DFT results

According to r²SCAN, ruthenium-99 Mössbauer spectra of Sm3Ru (Pnma) has an isomer shift against Ru metal (Ru) of 0.22 mm/s, a quadrupole coupling (Ru) of 0.41 mm/s, a field gradient Vzz (Ru) of 5.31 ×10²¹ V/m² and a field gradient's asymmetry (Ru) of 0.79. At the r²SCAN level, ruthenium-99 Mössbauer spectra of ScRuB4 (Pbam) shows an isomer shift against Ru metal (Ru) of -0.20 mm/s, a quadrupole coupling (Ru) of 0.28 mm/s, a field gradient Vzz (Ru) of 3.67 ×10²¹ V/m² and a field gradient's asymmetry (Ru) of 0.73. According to r²SCAN, ruthenium-99 Mössbauer spectra of Ba3NdRu2O9 (P63/m) has an isomer shift against Ru metal (Ru) of -0.06 mm/s, a quadrupole coupling (Ru) of -0.76 mm/s, a field gradient Vzz (Ru) of -9.85 ×10²¹ V/m² and a field gradient's asymmetry (Ru) of 0.07. According to r²SCAN, ruthenium-99 Mössbauer spectra of Ba3Ru(CN)3 (P63/m) has an isomer shift against Ru metal (Ru) of -0.04 mm/s, a quadrupole coupling (Ru) of 2.10 mm/s, a field gradient Vzz (Ru) of 27.1 ×10²¹ V/m² and a field gradient's asymmetry (Ru) of 0.00. According to r²SCAN, the 99Ru Mössbauer spectrum of TbRuB2 (Pnma) has an isomer shift against Ru metal (Ru) of -0.21 mm/s, a quadrupole coupling (Ru) of 0.51 mm/s, a field gradient Vzz (Ru) of 6.55 ×10²¹ V/m² and a field gradient's asymmetry (Ru) of 0.78. At the r²SCAN level, ruthenium-99 Mössbauer spectra of V2RuPt8 (C2/m) shows an isomer shift against Ru metal (Ru) of -0.45 mm/s, a quadrupole coupling (Ru) of -0.16 mm/s, a field gradient Vzz (Ru) of -2.10 ×10²¹ V/m² and a field gradient's asymmetry (Ru) of 0.43. According to r²SCAN, ruthenium-99 Mössbauer spectra of Mn3RuS6 (R-3) has an isomer shift against Ru metal (Ru) of -0.56 mm/s, a quadrupole coupling (Ru) of -0.12 mm/s, a field gradient Vzz (Ru) of -1.58 ×10²¹ V/m² and a field gradient's asymmetry (Ru) of 0.00. At the r²SCAN level, ruthenium-99 Mössbauer spectra of Zr2NiRuSb2 (I-42d) shows an isomer shift against Ru metal (Ru) of -0.32 mm/s, a quadrupole coupling (Ru) of 0.05 mm/s, a field gradient Vzz (Ru) of 0.59 ×10²¹ V/m² and a field gradient's asymmetry (Ru) of 0.00.